orthorhombic Pd₉Si₂ (Pnma)
functional: DFT-r2SCAN
mean atomic volume: 14.6 Å³ per atom